We ran r2SCAN+rVV10 on Ti4GeC3 in P-43m, cubic and found that its cell volume V is 122.0 Å³, its number of formula units Z is 1 and its volume per atom is 15.25 Å³.
When Ga4As3Bi in P-43m, cubic is calculated with HSE06, the cell volume V is 198.6 Å³ and the number of atoms in the cell is 8.
When Sb in Pm-3m is calculated with PET-MAD-S 1.6 (machine-learned potential), the cell volume V (1 atom) is 29.27 Å³.
When Sn4Ge7C5 in Pm is calculated with PBEsol, the cell volume V (16 atoms) is 288.2 Å³.